| formula | space group | theory | total spin moment per formula unit [μB] |
|---|---|---|---|
| orthorhombic Ga2 Ni1 Pd6 | Fmmm, No. 69 | DFT-r2SCAN | 0.00 |